Computed values

[DD-RSH-CAM] hexagonal CuLaO₂ (P6₃/mmc): calculated electronic band gap = 4.78 eV
[PBEsol] rhombohedral Ge₄SSeTe₂ (R3m), (0001) biaxial strain, ε = -1.5%: calculated electronic band gap = 0.16 eV
[GAM] tetragonal FeIn₃Ir₄ (P4/mmm) (remark: doubtful: it relaxed to a cell whose proportions differ from the given one's by over 8%): calculated electronic band gap = 0.00 eV
[r2SCAN+D3(BJ)-ATM] tetragonal Cu₄Ti₃ (I4/mmm): calculated electronic band gap = 0.00 eV